crystal, space group, functional, result
Rb2AsS3, No. 12, r2SCAN meta-GGA, volume of the unit cell (Z = 4) 829.0 Å³; volume per atom 34.54 Å³
Ru2MgO6, No. 162, HSE06 hybrid DFT, volume of the unit cell 98.37 Å³; number of formula units Z 1
BeAg2GeS4, I-4, PET-OMAD-S (machine-learned potential), volume of the unit cell 307.1 Å³; number of atoms in the cell 16
LiBeAs, P4/nmm, PET-OMat-S (machine-learned potential), volume of the unit cell 86.88 Å³; number of atoms in the cell 6